With PET-OMAD-S (machine-learned potential), we obtain for InGa2Al3P6 (P3m1) a formation energy of -0.43 eV per atom.
With DFT-r2SCAN, we obtain for Hf2Al (I4/mcm) a superconducting gap of 0.21 meV, a gap spread of 56 %, a London penetration depth of 66 nm, a coherence length of 220 nm, a Sommerfeld coefficient with phonon enhancement of 10 mJ/(K² mol of formula units) and a states of both spins at Fermi level of 0.92 per eV per atom.
With DFT-r2SCAN, we obtain for YbBi2O4Cl (P4/mmm) (calculated at 300 K) a median speed (heat carriers along the best direction) of 2.0 km/s and a median lifetime (heat carriers along the best direction) of 12 ps.
With r2SCAN+rVV10, we obtain for RhSb3S8 (R-3m) (at 300 K) (remark: metallic, and in good metals electrons carry most of the heat; the lattice part leaves out scattering by electrons, so may be too high) a lattice thermal conductivity (a) of 7.9 W/(m K), a lattice thermal conductivity (b) of 7.9 W/(m K) and a lattice thermal conductivity (c) of 1.8 W/(m K).
With DFT-HSE06, we obtain for LiRu2Si (Fm-3m) a volume of 11.8 Å³ per atom.
Calculations on Zn2Si2P3Sb (C2) with DFT-HSE06 yield a calculated smallest direct gap of 1.582 eV.
Calculations on Fm-3m SrF2(111) on Cmcm MgTi2O5(001) with r2SCAN+rVV10 yield a work of separation of 1.04 J/m², a shortest distance across of 1.93 Å and an interface dipole of -0.884 eV.
With r2SCAN+rVV10, we obtain for InS (P63/mmc) a rms displacement along one axis at 0 K (In) of 0.043 Å and a rms displacement along one axis at 0 K (S) of 0.053 Å.
With r2SCAN+U, we obtain for LiFeInF6 (P42nm) a mean Bader charge (Li) of 0.93 e, a mean Bader charge (Fe) of 1.61 e, a mean Bader charge (In) of 2.20 e and a mean Bader charge (F) of -0.79 e.
Calculations on electrons in zeta-Nb2O5 with HSE06 with spin–orbit coupling yield a Seebeck coefficient at 300 K (doping 1e+18 per cm³) of -625 μV/K, a Seebeck coefficient at 300 K (doping 1e+19 per cm³) of -428 μV/K, a Seebeck coefficient at 300 K (doping 1e+20 per cm³) of -236 μV/K and a Seebeck coefficient at 300 K (doping 1e+21 per cm³) of -90 μV/K.
With GFN1-xTB (tight binding), we obtain for SiGe4C3 (I-42m) (+4.5% biaxial strain in the (100) plane) an energy relative to the unstrained cell of 35.23 meV/atom and a mean in-plane stress, positive in tension of 7.890 GPa.
Calculations on AgCuPtO4 (C2/m) (calculated at 600 K) with DFT-r2SCAN yield a median speed (heat carriers along the best direction) of 2.1 km/s and a median lifetime (heat carriers along the best direction) of 4.1 ps.
Calculations on Al2TiCl8 (P21/c) with r2SCAN+U+rVV10 yield a bulk over shear modulus of 1.76, a longitudinal sound speed of 3.03 km/s, a transverse sound speed of 1.72 km/s, a mean sound speed of 1.92 km/s, a Debye temperature of 193 K and a minimum lattice thermal conductivity of 0.41 W/(m K).
With DFT-r2SCAN, we obtain for PdBr3F (C2/m) a resistivity times mean free path along worst axis of 113 ×10⁻¹⁶ Ω m².
With DFT-r2SCAN, we obtain for Sr3La2N4 (C2/m) a mean Bader basin volume (Sr) of 19.5 Å³, a mean Bader basin volume (La) of 27.1 Å³ and a mean Bader basin volume (N) of 20.5 Å³.
Calculations on a film of Fm-3m AgBr(100) on F-43m AlAs(100) with r2SCAN+rVV10 yield a work of separation of 0.992 J/m², a shortest distance across of 2.59 Å and an interface dipole of -1.38 eV.